Computed values

HSE06 + SOC predicts that valence-band holes in Cs2Pb(NO3)2Cl2 (space group I41/amd, no. 141) has a thermoelectric power (TEP) at 900 K with doping of 1e+18 per cubic centimetre of 560 uV/K, a thermoelectric power (TEP) at 900 K with doping of 1e+19 per cubic centimetre of 362 uV/K and a thermoelectric power (TEP) at 900 K with doping of 1e+20 per cubic centimetre of 166 uV/K.
r²SCAN + SOC gives holes in NaLi2PO4 (space group Pnma) (remark: The holes are so heavy that they may hop rather than move in bands, which the calculation assumes) a thermoelectric power (TEP) at 900 K with doping of 1e+18 per cubic centimetre of 885 uV/K, a thermoelectric power (TEP) at 900 K with doping of 1e+19 per cubic centimetre of 687 uV/K, a thermoelectric power (TEP) at 900 K with doping of 1e+20 per cubic centimetre of 488 uV/K and a thermoelectric power (TEP) at 900 K with doping of 1e+21 per cubic centimetre of 291 uV/K.
HSE06 hybrid DFT predicts that holes in Ho2O2(CN2) (space group P-3m1) has a thermoelectric power (TEP) at 900 K with doping of 1e+18 per cubic centimetre of 823 uV/K, a thermoelectric power (TEP) at 900 K with doping of 1e+19 per cubic centimetre of 625 uV/K, a thermoelectric power (TEP) at 900 K with doping of 1e+20 per cubic centimetre of 426 uV/K and a thermoelectric power (TEP) at 900 K with doping of 1e+21 per cubic centimetre of 230 uV/K.
r²SCAN + SOC predicts that conduction electrons in Tb2SnS5 (space group Pbam, no. 55) (remark: The undoped crystal's own electrons and holes change the coefficient by 10 μV/K or more up to 10¹⁸ per cm³ at 600 K and up to 10¹⁹ at 900 K, and the second set's often at heavier doping and lower temperature too. Those values hang on the gap, and on giving electrons and holes the same relaxation time. r2SCAN usually makes a gap too narrow. In the DFT code and without spin-orbit coupling, HSE06 gives these bands a gap of 0.93 eV) has a thermoelectric power (TEP) at 900 K with doping of 1e+18 per cubic centimetre of -253 uV/K, a thermoelectric power (TEP) at 900 K with doping of 1e+19 per cubic centimetre of -270 uV/K and a thermoelectric power (TEP) at 900 K with doping of 1e+20 per cubic centimetre of -156 uV/K.
HSE06 + SOC gives electrons in Sr2SnO4 (space group Cmce) a thermoelectric power (TEP) at 900 K with doping of 1e+18 per cubic centimetre of -514 uV/K, a thermoelectric power (TEP) at 900 K with doping of 1e+19 per cubic centimetre of -318 uV/K and a thermoelectric power (TEP) at 900 K with doping of 1e+20 per cubic centimetre of -141 uV/K.
r²SCAN + SOC gives conduction electrons in SrO2 (strontium peroxide) (space group I4/mmm, no. 139) a thermoelectric power (TEP) at 900 K with doping of 1e+18 per cubic centimetre of -708 uV/K, a thermoelectric power (TEP) at 900 K with doping of 1e+19 per cubic centimetre of -512 uV/K, a thermoelectric power (TEP) at 900 K with doping of 1e+20 per cubic centimetre of -332 uV/K and a thermoelectric power (TEP) at 900 K with doping of 1e+21 per cubic centimetre of -215 uV/K.
HSE06 + SOC predicts that conduction electrons in Y2AgP2O (space group C2/m, no. 12) has a thermoelectric power (TEP) at 900 K with doping of 1e+18 per cubic centimetre of -20 uV/K, a thermoelectric power (TEP) at 900 K with doping of 1e+19 per cubic centimetre of -129 uV/K, a thermoelectric power (TEP) at 900 K with doping of 1e+20 per cubic centimetre of -184 uV/K and a thermoelectric power (TEP) at 900 K with doping of 1e+21 per cubic centimetre of -45 uV/K.
r²SCAN + SOC predicts that valence-band holes in IrBr3 (iridium(III) bromide) (space group C2/m, no. 12) has a thermoelectric power (TEP) at 900 K with doping of 1e+18 per cubic centimetre of 796 uV/K, a thermoelectric power (TEP) at 900 K with doping of 1e+19 per cubic centimetre of 599 uV/K, a thermoelectric power (TEP) at 900 K with doping of 1e+20 per cubic centimetre of 401 uV/K and a thermoelectric power (TEP) at 900 K with doping of 1e+21 per cubic centimetre of 200 uV/K.
r²SCAN + SOC gives conduction electrons in Ti2FePtSb2 (space group I-42d, no. 122) (remark: The undoped crystal's own electrons and holes change the coefficient by 10 μV/K or more up to 10¹⁹ per cm³ at 900 K, and the second set's often at heavier doping and lower temperature too. Those values hang on the gap, and on giving electrons and holes the same relaxation time. HSE06 gives these bands a gap of 1.55 eV) a thermoelectric power (TEP) at 900 K with doping of 1e+18 per cubic centimetre of -227 uV/K, a thermoelectric power (TEP) at 900 K with doping of 1e+19 per cubic centimetre of -546 uV/K, a thermoelectric power (TEP) at 900 K with doping of 1e+20 per cubic centimetre of -382 uV/K and a thermoelectric power (TEP) at 900 K with doping of 1e+21 per cubic centimetre of -206 uV/K.
HSE06 + SOC predicts that electrons in CaSnTeO6 (space group P312) has a thermoelectric power (TEP) at 900 K with doping of 1e+18 per cubic centimetre of -528 uV/K, a thermoelectric power (TEP) at 900 K with doping of 1e+19 per cubic centimetre of -332 uV/K and a thermoelectric power (TEP) at 900 K with doping of 1e+20 per cubic centimetre of -151 uV/K.
HSE06 + SOC predicts that conduction electrons in InGaTeO6 (space group P-31c, no. 163) has a thermoelectric power (TEP) at 900 K with doping of 1e+18 per cubic centimetre of -464 uV/K, a thermoelectric power (TEP) at 900 K with doping of 1e+19 per cubic centimetre of -270 uV/K and a thermoelectric power (TEP) at 900 K with doping of 1e+20 per cubic centimetre of -105 uV/K.
r²SCAN + SOC predicts that holes in Hg3AsS4Cl (space group P63mc) has a thermoelectric power (TEP) at 900 K with doping of 1e+18 per cubic centimetre of 737 uV/K, a thermoelectric power (TEP) at 900 K with doping of 1e+19 per cubic centimetre of 539 uV/K, a thermoelectric power (TEP) at 900 K with doping of 1e+20 per cubic centimetre of 340 uV/K and a thermoelectric power (TEP) at 900 K with doping of 1e+21 per cubic centimetre of 139 uV/K.
r²SCAN + SOC predicts that valence-band holes in CsPt2Se3 (space group R-3m, no. 166) (remark: The undoped crystal's own electrons and holes change the coefficient by 10 μV/K or more up to 10¹⁹ per cm³ at 900 K, and the second set's often at heavier doping and lower temperature too. Those values, of which some even have their sign reversed, hang on the gap, and on giving electrons and holes the same relaxation time. r2SCAN usually makes a gap too narrow. HSE06 gives these bands a gap of 1.59 eV) has a thermoelectric power (TEP) at 900 K with doping of 1e+18 per cubic centimetre of -94 uV/K, a thermoelectric power (TEP) at 900 K with doping of 1e+19 per cubic centimetre of 551 uV/K, a thermoelectric power (TEP) at 900 K with doping of 1e+20 per cubic centimetre of 383 uV/K and a thermoelectric power (TEP) at 900 K with doping of 1e+21 per cubic centimetre of 192 uV/K.
HSE06 + SOC predicts that holes in Ba2Ta2O7 (space group Imma) has a thermoelectric power (TEP) at 900 K with doping of 1e+18 per cubic centimetre of 787 uV/K, a thermoelectric power (TEP) at 900 K with doping of 1e+19 per cubic centimetre of 589 uV/K, a thermoelectric power (TEP) at 900 K with doping of 1e+20 per cubic centimetre of 391 uV/K and a thermoelectric power (TEP) at 900 K with doping of 1e+21 per cubic centimetre of 196 uV/K.
r²SCAN + SOC gives electrons in elpasolite Cs2LiYCl6 (space group Fm-3m) a thermoelectric power (TEP) at 900 K with doping of 1e+18 per cubic centimetre of -796 uV/K, a thermoelectric power (TEP) at 900 K with doping of 1e+19 per cubic centimetre of -597 uV/K, a thermoelectric power (TEP) at 900 K with doping of 1e+20 per cubic centimetre of -399 uV/K and a thermoelectric power (TEP) at 900 K with doping of 1e+21 per cubic centimetre of -205 uV/K.
HSE06 + SOC gives conduction electrons in SrLa2O4 (space group Cmcm, no. 63) a thermoelectric power (TEP) at 900 K with doping of 1e+18 per cubic centimetre of -619 uV/K, a thermoelectric power (TEP) at 900 K with doping of 1e+19 per cubic centimetre of -421 uV/K, a thermoelectric power (TEP) at 900 K with doping of 1e+20 per cubic centimetre of -229 uV/K and a thermoelectric power (TEP) at 900 K with doping of 1e+21 per cubic centimetre of -78 uV/K.
HSE06 + SOC gives conduction electrons in CaGa2O4 (calcium gallate) (space group Ama2, no. 40) a thermoelectric power (TEP) at 900 K with doping of 1e+18 per cubic centimetre of -514 uV/K, a thermoelectric power (TEP) at 900 K with doping of 1e+19 per cubic centimetre of -318 uV/K and a thermoelectric power (TEP) at 900 K with doping of 1e+20 per cubic centimetre of -140 uV/K.
r²SCAN + SOC gives valence-band holes in TiS3 (titanium trisulfide) (space group P21/m, no. 11) (remark: The undoped crystal's own electrons and holes change the coefficient by 10 μV/K or more up to 10¹⁹ per cm³ at 600 K and up to 10¹⁹ at 900 K, and the second set's often at heavier doping and lower temperature too. Those values hang on the gap, and on giving electrons and holes the same relaxation time. r2SCAN usually makes a gap too narrow. HSE06 gives these bands a gap of 1.08 eV) a thermoelectric power (TEP) at 900 K with doping of 1e+18 per cubic centimetre of 62 uV/K, a thermoelectric power (TEP) at 900 K with doping of 1e+19 per cubic centimetre of 218 uV/K, a thermoelectric power (TEP) at 900 K with doping of 1e+20 per cubic centimetre of 275 uV/K and a thermoelectric power (TEP) at 900 K with doping of 1e+21 per cubic centimetre of 127 uV/K.
r²SCAN + SOC predicts that valence-band holes in CsAu2F7 (space group C2/c, no. 15) (remark: The holes are so heavy that they may hop rather than move in bands, which the calculation assumes) has a thermoelectric power (TEP) at 900 K with doping of 1e+18 per cubic centimetre of 814 uV/K, a thermoelectric power (TEP) at 900 K with doping of 1e+19 per cubic centimetre of 616 uV/K, a thermoelectric power (TEP) at 900 K with doping of 1e+20 per cubic centimetre of 418 uV/K and a thermoelectric power (TEP) at 900 K with doping of 1e+21 per cubic centimetre of 218 uV/K.
r²SCAN + SOC gives valence-band holes in yavapaiite-type BaTi(PO4)2 a thermoelectric power (TEP) at 900 K with doping of 1e+18 per cubic centimetre of 803 uV/K, a thermoelectric power (TEP) at 900 K with doping of 1e+19 per cubic centimetre of 605 uV/K, a thermoelectric power (TEP) at 900 K with doping of 1e+20 per cubic centimetre of 407 uV/K and a thermoelectric power (TEP) at 900 K with doping of 1e+21 per cubic centimetre of 211 uV/K.
HSE06 + SOC gives conduction electrons in IO2F (iodyl fluoride) (space group P212121, no. 19) a thermoelectric power (TEP) at 900 K with doping of 1e+18 per cubic centimetre of -656 uV/K, a thermoelectric power (TEP) at 900 K with doping of 1e+19 per cubic centimetre of -458 uV/K, a thermoelectric power (TEP) at 900 K with doping of 1e+20 per cubic centimetre of -262 uV/K and a thermoelectric power (TEP) at 900 K with doping of 1e+21 per cubic centimetre of -100 uV/K.
r²SCAN + SOC gives conduction electrons in Li8N2Te (space group I41md, no. 109) a thermoelectric power (TEP) at 900 K with doping of 1e+18 per cubic centimetre of -728 uV/K, a thermoelectric power (TEP) at 900 K with doping of 1e+19 per cubic centimetre of -530 uV/K, a thermoelectric power (TEP) at 900 K with doping of 1e+20 per cubic centimetre of -333 uV/K and a thermoelectric power (TEP) at 900 K with doping of 1e+21 per cubic centimetre of -145 uV/K.
r²SCAN + SOC gives valence-band holes in SrSn3Se4 (space group Pm, no. 6) (remark: The undoped crystal's own electrons and holes change the coefficient by 10 μV/K or more up to 10¹⁸ per cm³ at 900 K, and the second set's often at heavier doping and lower temperature too. Those values hang on the gap, and on giving electrons and holes the same relaxation time. r2SCAN usually makes a gap too narrow. HSE06 gives these bands a gap of 0.83 eV) a thermoelectric power (TEP) at 900 K with doping of 1e+18 per cubic centimetre of 253 uV/K, a thermoelectric power (TEP) at 900 K with doping of 1e+19 per cubic centimetre of 333 uV/K, a thermoelectric power (TEP) at 900 K with doping of 1e+20 per cubic centimetre of 167 uV/K and a thermoelectric power (TEP) at 900 K with doping of 1e+21 per cubic centimetre of 92 uV/K.
HSE06 + SOC predicts that electrons in Ba3HfTi2O9 (space group P-3m1) has a thermoelectric power (TEP) at 900 K with doping of 1e+18 per cubic centimetre of -757 uV/K, a thermoelectric power (TEP) at 900 K with doping of 1e+19 per cubic centimetre of -559 uV/K, a thermoelectric power (TEP) at 900 K with doping of 1e+20 per cubic centimetre of -362 uV/K and a thermoelectric power (TEP) at 900 K with doping of 1e+21 per cubic centimetre of -173 uV/K.